Calculated properties

tetragonal Al3Cu2Ni2 (space group No. 107), biaxially strained by +1.2% in the (001) plane
functional: r2SCAN
N(E) within ~0.2 eV of EF: 0.326 states/eV per atom
strain-induced change in total energy: 1.070 meV atom⁻¹
mean in-plane stress σ∥ (positive = tensile): 1.550 GPa

RbZn5 (space group P6/mmm)
functional: BEEF-vdW
N(E) within ~0.2 eV of EF: 0.428 states/eV per atom